Calculated properties

Q: What does r2SCAN+rVV10 give for orthorhombic Pd2B (110) on a spinel ZnAl2S4 (111) substrate?
A: The shortest film–substrate distance is 2.37 Å and the interface dipole Δ is -0.240 eV.

Q: What does r2SCAN+rVV10 give for L21 Co2FeAl (111) on a trigonal La2O2S (0001) substrate?
A: The shortest film–substrate distance is 1.84 Å and the interface dipole Δ is 1.91 eV.

Q: What does r2SCAN+rVV10 give for orthorhombic ZrSi (111) on a grossite CaAl4O7 (110) substrate?
A: The shortest film–substrate distance is 2.09 Å and the interface dipole Δ is 0.889 eV.

Task: estimate the r2SCAN+rVV10 result for cubic PbSe (100) on an orthorhombic Zn2SnO4 (001) [spinel (100)] substrate.
Answer: shortest film–substrate distance 2.38 Å

Task: estimate the r2SCAN+rVV10 result for hexagonal Cd (10-10) on an orthorhombic LaAsTe (001) substrate.
Answer: shortest film–substrate distance 2.76 Å and interface dipole Δ 0.229 eV

Task: estimate the r2SCAN+rVV10 result for Fm-3m Pt(110) on R-3m SrCN2(01-12).
Answer: shortest film–substrate distance 2.10 Å and interface dipole Δ 2.17 eV

Q: What does r2SCAN+rVV10 give for rhombohedral Bi (0001) on a cubic C (111) substrate?
A: The shortest film–substrate distance is 2.40 Å.

Q: What does r2SCAN+rVV10 give for I4/mcm W5Si3(110) on Ibam Ba2ZnBi2(010)?
A: The shortest film–substrate distance is 2.92 Å and the interface dipole Δ is 2.00 eV.